Calculated properties

[r2SCAN meta-GGA] Sc3SiC3 [Cmcm, no. 63] (remark: metallic, and in good metals electrons carry most of the heat): bulk/shear modulus ratio = 1.52, compressional wave velocity = 8.88 km s⁻¹, vt = 5.26 km s⁻¹, average acoustic velocity = 5.82 km s⁻¹, ΘD = 733 K, κph,min = 1.9 W/m·K
[r2SCAN meta-GGA] Li2TiGeO5 [P4/nmm]: bulk/shear modulus ratio = 1.82, compressional wave velocity = 6.97 km s⁻¹, vt = 3.92 km s⁻¹, average acoustic velocity = 4.36 km s⁻¹, ΘD = 589 K, κph,min = 1.7 W/m·K